1. W<sub>2</sub>Ni (I4/mcm, #140): DFT (r2SCAN) unit cell volume 168.2 Å³, number of atoms in the cell 12
2. Ca2MgCdSi4O12 (C2): DFT-LDA cell volume 446.7 Å³, number of formula units Z 2
3. GdTa<sub>7</sub>O<sub>19</sub> (P-6c2, #188): DFT (r2SCAN) conventional cell volume 667.4 Å³, number of atoms in the cell 54
4. SnSi<sub>3</sub> (Pmma, #51): DFT (PBE) volume of the conventional unit cell (8 atoms) 189.8 Å³
5. CaNi<sub>3</sub> (R-3m, #166): revTPSS unit cell volume (hexagonal axes) 501.1 Å³, number of formula units Z 9
6. HfRuGe (Pnma, #62): DFT (r2SCAN) unit cell volume (Z = 4) 197.1 Å³
7. hcp indium: DFT (r2SCAN) cell volume V (2 atoms) 52.87 Å³, volume per atom 26.44 Å³
8. cobalt disulfide (CoS<sub>2</sub>) (Pa-3, #205): DFT (PBE) unit cell volume 167.0 Å³, number of atoms in the cell 12
9. Cd<sub>4</sub>ZnHgTe<sub>6</sub> (P1, #1): SevenNet-0+D3(BJ) (machine-learned potential) volume of the conventional unit cell 403.5 Å³, number of formula units Z 1, volume per atom 33.62 Å³
10. Co<sub>3</sub>Cr<sub>4</sub>O<sub>6</sub>F<sub>6</sub> (I-43m, #217): PBE+U cell volume V (38 atoms) 546.4 Å³
11. CaGe<sub>7</sub>N<sub>10</sub> (Pc, #7): DFT (r2SCAN) volume of the unit cell (Z = 2) 502.9 Å³, volume per atom 13.97 Å³
12. cadmium selenate (CdSeO<sub>4</sub>) (Pmn2<sub>1</sub>, #31): DFT (r2SCAN) cell volume (12 atoms) 162.3 Å³
13. BaTeCl6 (R-3): r²SCAN+rVV10 conventional cell volume (hexagonal axes, Z = 3) 731.8 Å³, volume per atom 30.49 Å³
14. cubic spinel cadmium indate: MS1 cell volume (56 atoms) 794.2 Å³
15. scandium oxide (Sc<sub>2</sub>O<sub>3</sub>) (R-3c, #167): RPBE volume of the conventional unit cell (hexagonal axes, Z = 6) 364.9 Å³
16. zinc-blende SiGe (F-43m, #216): GFN1-xTB (tight binding) conventional cell volume 185.1 Å³, number of formula units Z 4
17. RhAl<sub>2</sub> (Fm-3m, #225): DFT (r2SCAN) unit-cell volume 197.8 Å³, number of formula units Z 4, volume per atom 16.48 Å³
18. LiTiOF<sub>3</sub> (P2<sub>1</sub>, #4): r²SCANh cell volume V (12 atoms) 127.9 Å³, volume per atom 10.66 Å³
19. MgInPO<sub>5</sub> (P2<sub>1</sub>/c, #14): MACE-MPA-0 (machine-learned potential) volume of the unit cell 426.7 Å³, number of atoms in the cell 32
20. Pb<sub>2</sub>BiTaO<sub>6</sub> (Fm-3m, #225): DFT (PBE) unit cell volume 633.9 Å³, number of atoms in the cell 40
21. Mn<sub>4</sub>Hg<sub>2</sub>S<sub>5</sub>Se (P3m1, #156): PET-OMat-S (machine-learned potential) conventional cell volume 293.6 Å³, number of formula units Z 1
22. BaLaAu<sub>2</sub>Sn<sub>2</sub> (C2/m, #12): DFT (PBEsol) unit cell volume 330.6 Å³, number of formula units Z 2
23. Ga<sub>4</sub>AlP<sub>4</sub>As (I-4m2, #119): SCAN+rVV10 cell volume V 412.9 Å³, number of formula units Z 2
24. SnGe3O8 (Cmmm): rigid-ion Morse (force field) unit cell volume (24 atoms) 240.2 Å³
25. Hf<sub>3</sub>SnSe<sub>6</sub>Te<sub>2</sub> (P2/m, #10): vdW-DF-C09 cell volume V 320.9 Å³, number of formula units Z 1, volume per atom 26.74 Å³
26. Cr2Se3 (Pbcn): r²SCAN+rVV10 cell volume V (Z = 4) 385.2 Å³
27. Bi<sub>3</sub>Mg<sub>2</sub>Nb<sub>3</sub>O<sub>14</sub> (R-3m, #166): DFT (r2SCAN) cell volume V (hexagonal axes) 845.5 Å³, number of formula units Z 3
28. LiSi<sub>2</sub>N<sub>3</sub> (Cmc2<sub>1</sub>, #36): PET-OMAD-S (machine-learned potential) cell volume V 233.9 Å³, number of formula units Z 4
29. CdSnS<sub>3</sub> (Pnma, #62): PET-OMAD-S (machine-learned potential) volume of the conventional unit cell 424.2 Å³, number of formula units Z 4
30. Mg<sub>4</sub>AuIn (I422, #97): PET-OMat-S (machine-learned potential) unit cell volume (12 atoms) 267.3 Å³
31. LuIn<sub>2</sub>Te<sub>2</sub>S<sub>2</sub> (Cm, #8): PET-OMAD-S (machine-learned potential) unit cell volume 373.3 Å³, number of atoms in the cell 14
32. InAlPAs (P3m1, #156): PBE+D3 unit cell volume 98.07 Å³, number of formula units Z 1